Computed values

[r2SCAN meta-GGA] Rb2ScV3F12 in R-3m: average spin moment per V atom including induced moments = 2.67 μ_B
[TPSS] hexagonal HfGe in #194: volume per atom = 20.4 Å³/atom